Simulation summary

* CaNi2O3(O2) (Pmmn): r2SCAN+U bulk over shear modulus 2.55, longitudinal sound speed 6.29 km/s, transverse sound speed 3.19 km/s, mean sound speed 3.57 km/s, Debye temperature 454 K, minimum lattice thermal conductivity 1.3 W/(m K)
* NbAu2Zn3 (#123): r²SCAN (remark: metallic, and in good metals electrons carry most of the heat) bulk over shear modulus 4.17, longitudinal sound speed 3.96 km/s, transverse sound speed 1.69 km/s, mean sound speed 1.91 km/s, Debye temperature 226 K, minimum lattice thermal conductivity 0.65 W/(m K)
* SmOs2B2 (#70): r²SCAN (remark: metallic, and in good metals electrons carry most of the heat) bulk over shear modulus 3.21, longitudinal sound speed 4.89 km/s, transverse sound speed 2.29 km/s, mean sound speed 2.58 km/s, Debye temperature 313 K, minimum lattice thermal conductivity 0.87 W/(m K)
* Sr2MgIn2 (#12): r²SCAN (remark: metallic, and in good metals electrons carry most of the heat) bulk over shear modulus 2.07, longitudinal sound speed 3.47 km/s, transverse sound speed 1.88 km/s, mean sound speed 2.10 km/s, Debye temperature 195 K, minimum lattice thermal conductivity 0.39 W/(m K)